Simulation summary

Au2MgCa (R-3m) / DFT (r2SCAN) (remark: metallic, and in good metals electrons carry most of the heat) / bulk over shear modulus 2.04 / longitudinal sound speed 3.03 km/s / transverse sound speed 1.65 km/s / mean sound speed 1.84 km/s / Debye temperature 195 K / minimum lattice thermal conductivity 0.45 W/(m K)
zircon-type hafnium silicate, interstitial gold diffusion, q=-1 / hybrid DFT (HSE06) (remark: this method missed its lab check) / migration barrier (along [0 0 1]) 0.54 eV